Calculated properties

hexagonal Er5 P12 Ru19 (P6̄2m); r2SCAN; cell volume (Z = 1): 527.0 Å³; volume per atom: 14.64 Å³